According to GGA-PBEsol, tetragonal Pt4 Sn1 in I4/m has a formation energy per atom of -0.23 eV per atom.

According to r²SCAN+rVV10, an In2S3(001) [I4_1/amd]/SiO2(001) [P4_32_12] junction has a shortest nearest-neighbour distance across the interface of 2.03 Å and an interfacial dipole of -1.34 eV.

At the r2SCAN meta-GGA level, rhombohedral Au15 Ca2 Pd2 in R-3m shows an unscreened Drude ħω_p of 5.54 eV, a lowest principal unscreened plasma frequency of 5.09 eV, a −ε′/ε″ (633 nm) of 0.61, a solar absorptance at zero transmittance of 34 %, a visible transmittance T_vis at a film thickness of 10 nm of 34 % and a hyperbolic bandwidth of 0.00 eV.

According to HSE06 hybrid DFT, C on N's site in MgGa2SiN4 in I-42m has a trap level Et − Ev (+2/+1) of 0.23 eV, a trap depth Ec − Et (+2/+1) of 3.96 eV, a trap level Et − Ev (+1/0) of 0.58 eV, a trap depth Ec − Et (+1/0) of 3.62 eV, a trap level Et − Ev (0/-1) of 1.95 eV and a trap depth Ec − Et (0/-1) of 2.24 eV.